DFT results

V16Se15I [Cm] / DFT-r2SCAN / net moment: 0.00 μB per formula unit
Lu2Hf2O7 [C2/m] / DFT-HSE06 / net moment: 0.00 μB per formula unit
Rh4Co3Li [Im-3m] / DFT-r2SCAN / net moment: 10.8 μB per formula unit
BiGdO4 [P21/c] / DFT-PBEsol (remark: other calculations of this phase find no net moment) / net moment: 7.00 μB per formula unit
CsCl-type CoTi / r²SCAN+SOC / net moment: 0.89 μB per formula unit
Cr2AgYO8 [I-4] / DFT-r2SCAN / net moment: 0.00 μB per formula unit
Mg4Sr5Ba [P4/mmm] / DFT-r2SCAN / net moment: 0.14 μB per formula unit
Al6Co8Y9Lu [Pm] / DFT-r2SCAN / net moment: 0.01 μB per formula unit
LaTiO3 [R-3c] / r²SCAN+U / net moment: 0.00 μB per formula unit
CdClF [Imma] / DFT-r2SCAN / net moment: 0.00 μB per formula unit
Chevrel phase Mo6EuS8 / DFT-r2SCAN / net moment: 6.09 μB per formula unit
Ni2Co6SiGe3 [Pm] / DFT-PBEsol (remark: another spin order may be lower) / net moment: 2.76 μB per formula unit
InTl2Eu2 [Pbam] / PBE+U / net moment: 0.00 μB per formula unit
Pt2CoCs2Se4 [Fmmm] / r²SCAN+rVV10 / net moment: 0.00 μB per formula unit
La5Sn3O [P63/mcm] / r²SCAN+rVV10 / net moment: 0.00 μB per formula unit
Li3AgIn4S8 [P-4] / DFT-r2SCAN / net moment: 0.00 μB per formula unit